We ran r2SCAN with HSE06 band edges on the crystalline Ni3Ta/amorphous HfO2 interface (remark: a learned potential made the glass; doubtful) and found that its Schottky barrier height for holes is 3.806 eV.

When the W3Ir/amorphous HfO2 interface is calculated with r2SCAN with HSE06 band edges (remark: a learned potential made the glass; doubtful), the Schottky barrier height for holes is 3.842 eV.

When the crystalline Mo/amorphous HfSiO4 interface, with 4.5 interfacial O atoms per nm² is calculated with r2SCAN with HSE06 band edges (remark: a learned potential made the glass; doubtful), the Schottky barrier height for holes is 4.169 eV.

We ran r2SCAN with HSE06 band edges on the crystalline Nb3Ir/amorphous HfSiO4 interface, with 7 interfacial O atoms per nm² (remark: a learned potential made the glass; doubtful) and found that its Schottky barrier height for holes is 4.136 eV.

When the amorphous Ba0.7Si0.3O0.95N0.24–GaN interface is calculated with r2SCAN with hybrid band edges (remark: a learned potential made the glass), the hole tunneling barrier is -0.221 eV.

When crystalline Hf on amorphous ZrO2 is calculated with r2SCAN with HSE06 band edges (remark: a learned potential made the glass; doubtful), the Schottky barrier height for holes is 4.272 eV.

When the amorphous Zr0.6Y0.4O1.8–4H-SiC interface is calculated with r2SCAN with hybrid band edges (remark: a learned potential made the glass), the hole tunneling barrier is 2.185 eV.

When the amorphous In0.6Si0.4O1.46N0.16–4H-SiC interface is calculated with r2SCAN with hybrid band edges (remark: a learned potential made the glass), the hole tunneling barrier is 2.286 eV.

When the Au3Al/amorphous SiO2 interface is calculated with r2SCAN with HSE06 band edges (remark: a learned potential made the glass; doubtful), the Schottky barrier height for holes is 4.85 eV.

We ran r2SCAN with hybrid band edges on the amorphous Ge0.8Ba0.2O1.8–GaN interface (remark: a learned potential made the glass) and found that its hole tunneling barrier is 1.66 eV.

We ran r2SCAN with HSE06 band edges on the crystalline Ta3MoN4/amorphous HfO2 interface, with 4.5 interfacial O atoms per nm² (remark: a learned potential made the glass; doubtful) and found that its Schottky barrier height for holes is 3.326 eV.

When the Ti3Mn/amorphous ZrO2 interface is calculated with r2SCAN with HSE06 band edges (remark: a learned potential made the glass; doubtful), the Schottky barrier height for holes is 4.12 eV.

When the OsW/amorphous SiO2 interface is calculated with r2SCAN with HSE06 band edges (remark: a learned potential made the glass; doubtful), the Schottky barrier height for holes is 4.90 eV.

When C2/m CoGe(001) on P-1 Nb2Se9(001) is calculated with r2SCAN+rVV10 with HSE06 band edges (remark: this method failed a lab check: a barrier's change between two metals on one substrate), the Schottky barrier height for holes is 1.21 eV.

When cubic Cs(110)/rhombohedral TlBiS2(10-14) is calculated with r2SCAN+rVV10 with HSE06 band edges (remark: this method failed a lab check: a barrier's change between two metals on one substrate), the Schottky barrier height for holes is 1.00 eV.